Simulation summary

* rhombohedral SnCdTe2 [R-3m]: PBE volume of the conventional unit cell (hexagonal axes) 371.9 Å³, number of atoms in the cell 12, volume per atom 30.99 Å³